Calculations on K2NiF4-type Ba2SnO4 (+2% [110] uniaxial strain) with HSE06 yield an onset of strong absorption (10 per μm) of 5.252 eV, a reflectance at 589 nm of 9.972 %, a refractive index at 589 nm of 1.923, an extinction coefficient at 589 nm of 0.000, a refractive index at 193 nm of 2.341 and an extinction coefficient at 193 nm of 0.363.
With r²SCAN, we obtain for monoclinic CaCuP4O12 (space group C2/c) an elastic constant (C46) of 10.8 GPa.
Calculations on triclinic La2Mn3Si5 (space group P-1) with r²SCAN yield a mean Bader basin volume (La) of 20.8 Å³, a mean Bader basin volume (Mn) of 13.7 Å³ and a mean Bader basin volume (Si) of 19.2 Å³.
With r²SCAN, we obtain for Ti4Ni3Pd (space group R-3m) a mean field temperature of 348 K and a Curie Weiss temperature of 346 K.
Calculations on cubic Zn6HfO8 (space group Fm-3m) with SevenNet-l3i5 (machine-learned potential) yield a lowest optical phonon at the zone centre (negative if imaginary) of 17.90 cm⁻¹.
Calculations on monoclinic In2H2O2SeS (space group Pm) with r²SCAN yield a formation energy of -1.1 eV/atom.
With r²SCAN+U, we obtain for tetragonal CrNbO4 (space group I4_1md) a nearest neighbours (Nb–O) of 1.91 Å and a nearest neighbours (Cr–O) of 1.97 Å.
Calculations on the orthorhombic Co4Ni5Al (151) surface (space group Cmmm) with r²SCAN yield a surface energy of 2.2 J/m2.